Computed values

We ran rVV10 on gallium monophosphide (GaP) and found that its cell volume (8 atoms) is 169.0 Å³ and its volume per atom is 21.12 Å³.

When tungsten triselenide (WSe3) [Pm-3m, cubic] is calculated with SevenNet-l3i5 (machine-learned potential), the cell volume is 122.4 Å³ and the number of formula units Z is 1.

When Ir3Pb2Se2 [R-3m] is calculated with DFT-r2SCAN (remark: doubtful), the cell volume (hexagonal axes, Z = 3) is 433.4 Å³.

When Ba5Cd2Sb5F [Cmcm, orthorhombic] is calculated with r2SCAN+rVV10, the cell volume (52 atoms) is 1762 Å³ and the volume per atom is 33.88 Å³.

When Rb2MnSiTe4 [I-42m, tetragonal] is calculated with r2SCAN+rVV10, the cell volume is 541.0 Å³, the number of atoms in the cell is 16 and the volume per atom is 33.81 Å³.

We ran DFT-PBEsol on NaCu7O4 [C2/m, monoclinic] and found that its cell volume is 319.9 Å³, its number of formula units Z is 2 and its volume per atom is 13.33 Å³.

We ran DFT-r2SCAN on Ra2LaTaO6 [C2/m, monoclinic] and found that its cell volume is 335.2 Å³, its number of atoms in the cell is 20 and its volume per atom is 16.76 Å³.

When CdZnSn2O6 [R3, rhombohedral] is calculated with DFT-PBE, the cell volume (hexagonal axes) is 378.1 Å³ and the number of formula units Z is 3.

We ran r2SCAN+rVV10 on Pt3P4 [Cc] and found that its cell volume (Z = 20) is 2188 Å³.

We ran DFT-r2SCAN on Nb4VN6 [P-6c2, hexagonal] and found that its cell volume is 237.4 Å³ and its number of atoms in the cell is 22.

We ran r2SCAN+D3(BJ) on RbCsZnO2 [I4mm, tetragonal] and found that its cell volume (Z = 2) is 245.3 Å³.

We ran DFT-PBEsol on Ir4In3Sn3 [P2/m, monoclinic] and found that its cell volume is 193.0 Å³ and its number of atoms in the cell is 10.

We ran DFT-r2SCAN on CuAuSbTe [R-3m, rhombohedral] and found that its cell volume (hexagonal axes) is 571.4 Å³ and its number of atoms in the cell is 24.

When Ag3Te [Pm-3m, cubic] is calculated with PET-MAD-S 1.6 (machine-learned potential), the cell volume (4 atoms) is 81.21 Å³.

When In3Ga3N2As4 [P3m1, trigonal] is calculated with DFT-r2SCAN, the cell volume is 252.7 Å³ and the number of formula units Z is 1.

When ZnSb2 [P21/c] is calculated with DFT-r2SCAN, the cell volume (24 atoms) is 744.7 Å³.